Calculated properties

With r2SCAN, we obtain for fluorite-type MgF$_2$ a volume of the conventional unit cell (12 atoms) of 119.3 Å³ and a volume per atom of 9.941 Å³.
With optPBE-vdW, we obtain for BaHfSe$_3$ in P$\bar{1}$ a cell volume V of 293.5 Å³, a number of formula units Z of 2 and a volume per atom of 29.35 Å³.
Calculations on La$_2$BiAs in P4/mmm with HSE06 yield a unit cell volume (4 atoms) of 131.6 Å³.
With vdW-DF-cx, we obtain for Cu$_3$AgBr$_4$ in P$\bar{4}$3m a conventional cell volume (Z = 1) of 195.4 Å³.